## AcN (actinium nitride) [P63mc], (0001) surface plane
r²SCAN+rVV10 results
remark: may be polar
surface energy: 0.92 J m-2